Calculated properties

Within DFT (r2SCAN), Hf1 Mo2 Si6 (C222, #21) is found to have a unit cell volume (Z = 2) of 255.2 Å³ and a volume per atom of 14.18 Å³. C1 Hf8 Mo4 N3 (P-3m1, #164) was studied in PET-OMAD-S (machine-learned potential), where its cell volume equals 243.8 Å³ and its number of atoms in the cell equals 16.